Simulation summary

AlInO3 [R3m], +2.4% biaxial strain parallel to (0001), zero out-of-plane strain by r²SCAN (remark: doubtful) -> hole mass (harmonic mean over directions) 1.680 m_e
AlScO3 [R3c], under 2 GPa pressure by rigid-ion Morse (force field) -> lowest optical phonon at the zone centre (negative if imaginary) 225.1 cm⁻¹
cubic ZnS by GGA-PBEsol -> mean lattice thermal conductivity at 300 K 41.88 W/(m K), mean lattice thermal conductivity at 300 K with a single isotope of each element 48.41 W/(m K) [experiment: thermal conductivity = 0.26 W/(cm K) (zincblende, 300 K)]
OsTiP [P-62m] by r²SCAN -> bulk modulus 256 GPa